Simulation summary

We ran DFT-r2SCAN on CsHgTlCl6 in No. 149 (+3% uniaxial strain along [11-20], other dimensions held) and found that its strain energy Es is 1.967 meV per atom and its axial stress under uniaxial loading (tensile positive) is 0.737 GPa.